Q: What does r2SCAN+rVV10 with HSE06 band edges give for P-3m1 PtTe2(0001) on C2/c SrSiO3(11-1) (remark: this method failed a lab check: a barrier's change between two metals on one substrate)?
A: The electron barrier is 2.79 eV and the hole barrier is 3.67 eV.

Q: What does r2SCAN give for monoclinic Ga₃Ag₂Ca (space group C2/m)?
A: The interband ε2 (3 eV) is 13 and the interband ε2 (5 eV) is 4.0.

Measurements on Te (P3121) find a static permittivity of 35 (approximate).
Q: What does r2SCAN and r2SCAN+rVV10 give for Te-I?
A: The static dielectric constant is 43.3.

Q: What does MACE-MPA-0 (machine-learned potential) give for Heusler AlCo₂Ti (space group Fm3̄m)?
A: The shear modulus (Hill average) is 95.38 GPa, the Young's modulus (Hill average) is 246.2 GPa, the elastic constant C11 is 280.9 GPa, the elastic constant C12 is 153.3 GPa, the elastic constant C44 is 124.9 GPa and the Poisson's ratio (Hill average) is 0.290.

Task: estimate the r2SCAN+rVV10 result for Sr5Br8Cl2 (space group P4/n).
Answer: elastic constant (C16) 1.2 GPa

Q: What does r2SCAN+DMFT at 600 K with a fixed double counting, paramagnetic give for VZn3 (space group P4/mmm) (double counting: fixed, bands: r2scan, kelvin: 600)?
A: The paramagnet's gap by DMFT is 0.0 eV, the paramagnet's largest lasting local moment along one axis by DMFT is 0.62 μB and the largest instantaneous local moment along one axis by DMFT is 2.09 μB.

Task: estimate the r2SCAN+rVV10 result for monoclinic CrAuTe₄ (space group P2/m).
Answer: formation energy -0.25 eV per atom

Q: What does r2SCAN give for scheelite WSrO₄ (space group I4₁/a) (temperature: 600 K)?
A: The lattice thermal conductivity is 1.7 W/(m K), the isotopically pure lattice thermal conductivity is 1.7 W/(m K), the lattice thermal conductivity in 100 nm grains is 1.5 W/(m K), the lattice thermal diffusivity is 0.67 mm²/s, the isochoric heat capacity is 2.58 MJ/(m³ K) and the heat capacity weighted anharmonic linewidth percent of frequency is 4.6.

Q: What does r2SCAN+rVV10 give for monoclinic C₄H₈CuN₄O₈ (space group C2/c)?
A: The mean field temperature is 21 K, the Curie Weiss temperature is -21 K, the magnon bandwidth is 11 meV and the fastest magnon speed is 9.3 km/s.

Q: What does r2SCAN give for cubic AgCu₄Yb (space group F4̄3m)?
A: The nearest neighbours (Cu–Cu) is 2.48 Å, the nearest neighbours (Cu–Ag) is 2.93 Å and the nearest neighbours (Yb–Cu) is 2.93 Å.

Task: estimate the r2SCAN result for monoclinic Sn₂Rh₄Ca₃ (space group C2/m).
Answer: plasma frequency 3.46 eV, rms Fermi velocity 4.06 ×10⁵ m/s, resistivity times mean free path 18.7 ×10⁻¹⁶ Ω m², lowest plasma frequency 2.24 eV, highest plasma frequency 4.64 eV and resistivity times mean free path along best axis 11.8 ×10⁻¹⁶ Ω m²

Q: What does DSH give for neutral V_Cl in trigonal CdTlSbCl₆ (space group P312) (27 atoms per supercell) (remark: doubtful)?
A: The calculated widest gap near the Fermi level is 2.951 eV.

Q: What does DD-RSH-CAM give for Cl_O in triclinic C₁₆H₁₆O₅S (space group P1̄) (2i site at (0.1, 0.23, 0.45)) (remark: further charges may be stable)?
A: The transition level above valence band (+1/0) is 1.96 eV and the transition level below conduction band (+1/0) is 3.71 eV.

Q: What does r2SCAN give for L21 InAg₂Sm?
A: The states at the Fermi level per eV per atom of its element (Sm 5d) is 0.69, the states at the Fermi level per eV per atom of its element (Ag 4d) is 0.043, the states at the Fermi level per eV per atom of its element (In 5s) is 0.016 and the states at the Fermi level per eV per atom of its element (In 5p) is 0.35.

Task: estimate the r2SCAN result for β-VAg₃O₄.
Answer: nearest neighbours (V–O) 1.72 Å and nearest neighbours (Ag–O) 2.31 Å

Q: What does r2SCAN give for monoclinic Ga₃ZnZr₃ (space group C2/m)?
A: The interband ε2 (3 eV) is 14 and the interband ε2 (5 eV) is 11.